Simulation summary

[r2SCAN+rVV10] AgBiOSe (space group P4/nmm): surface energy of the most stable (001) termination = 0.675 J/m2